Y4NS3 [I4/mmm] was studied in r²SCAN, where its states at the Fermi level equals 0.34 per eV per atom. La2MnCrO6 [P21/c] was studied in r²SCAN+U (remark: elastically unstable), where its elastic constant (C46) equals -20.3 GPa. Within r²SCAN, the (110) surface of La2CuSn6 [Amm2] is found to have a surface energy of 0.78 J/m². Within r²SCAN, MnCo [R-3m] is found to have a lowest optical phonon at the zone centre (negative if imaginary) of 122.2 cm⁻¹. Within r²SCAN+rVV10, As2Te3(001) on BaMg2Bi2(10-11) is found to have a work of separation of 0.50 J/m² and a shortest distance across of 2.90 Å. Th3CmO8 [R-3m] was studied in r²SCAN, where its spin polarisation of current equals 100 %. Pt8Sr2As [Amm2] was studied in r²SCAN, where its resistivity times mean free path along worst axis equals 32.2 ×10⁻¹⁶ Ω m². CuPtLa2 [Amm2] was studied in MACE-MPA-0 (machine-learned potential), where its volume equals 25.5 Å³ per atom.